Simulation summary

| compound | space group | theory | E_surf for the lowest-energy termination of the most easily formed face in the C-rich limit [J m-2] | electron work function for the energetically most favorable surface orientation and termination in the carbon-rich limit [eV] |
|---|---|---|---|---|
| Al1 C3 Nb4 | P6_3/mmc, hexagonal | r2SCAN meta-GGA | 2.11 | 3.88 |